Computed values

| formula | space group | functional | VB1–VB2 splitting [eV] |
|---|---|---|---|
| BaBr4Na2 | Cmcm, #63 | r2SCAN+rVV10 | 0.00 |